Calculated properties

At the GGA-PBEsol level, K2Cd2OSe2 (C2/m) (+1.5% biaxial strain in the (010) plane) shows a lowest ω_opt(Γ) (< 0 if imaginary) of 60.46 cm⁻¹.
At the r²SCAN level, ordered GaAs0.5Sb0.5 (Pmn2_1) shows a lowest ω_opt(Γ) (< 0 if imaginary) of 56.23 cm⁻¹, a lattice thermal conductivity at 300 K, averaged over x, y and z of 21.05 W/mK and an isotopically pure lattice thermal conductivity κ_pure at 300 K, averaged over x, y and z of 21.45 W/mK.